Calculated properties

Tl₆IO₁₂ (R3̄, No. 148) was studied in DFT-r2SCAN, where its compression modulus equals 126 GPa. Within DFT-r2SCAN, Ru₄AuAl₅ (P4/mmm, No. 123) is found to have a 4d-projected local density of states at the Fermi level per eV per ruthenium atom of 1.05, a 5d-projected local density of states at the Fermi level per eV per gold atom of 0.066 and a 3p-projected local density of states at the Fermi level per eV per aluminum atom of 0.16. BaSrCu₂As₄ (Amm2, No. 38) was studied in DFT-r2SCAN, where its real part of the dielectric function at 633 nm equals 2.3 and its imaginary part of the dielectric function at 633 nm equals 7.4. Within r²SCAN+rVV10 shifted to the HSE06 gap, AgAuH₂F₈ (C2/m, No. 12) is found to have a zero-frequency electronic refractive index of 1.98, an electronic dielectric constant of 3.90, a long-wavelength birefringence of 0.697, a birefringence at a wavelength of 589 nm of 3.384 and an energy at which direct absorption first reaches 1 per micrometre of 1.99 eV. CsEu(CO₃)₂ (C2/c, No. 15) was studied in DFT-r2SCAN, where its Cs 5p orbital occupancy per atom equals 5.9, its normalized first moment of the occupied Cs 5p projected density of states about the VBM equals -6.41 eV, its Eu 5d orbital occupancy per atom equals 1.1, its normalized first moment of the occupied Eu 5d projected density of states about the VBM equals -4.32 eV, its Eu 4f orbital occupancy per atom equals 6.2 and its normalized first moment of the occupied Eu 4f projected density of states about the VBM equals -0.98 eV. Mg2Al3Ge (R-3m) was studied in DFT-r2SCAN, where its interband part of Im ε(ω) at a photon energy of 0.5 eV equals 105, its interband part of Im ε(ω) at a photon energy of 0.75 eV equals 89, its interband part of Im ε(ω) at a photon energy of 1 eV equals 71, its interband part of Im ε(ω) at a photon energy of 1.25 eV equals 56, its interband part of Im ε(ω) at a photon energy of 1.5 eV equals 45 and its interband part of Im ε(ω) at a photon energy of 2 eV equals 31. BaMgAu₄Zn₂ (R3̄m, No. 166) was studied in DFT-r2SCAN, where its quadrupole asymmetry parameter for zinc equals 0.00, its Zn quadrupolar coupling constant CQ (absolute value) equals 14.6 MHz and its highest nuclear quadrupole resonance frequency of zinc equals 4.39 MHz. Within DFT-HSE06, CdS₂O₇ (cadmium disulfate) (P2₁/c, No. 14) is found to have a theoretical Eg of 6.32 eV.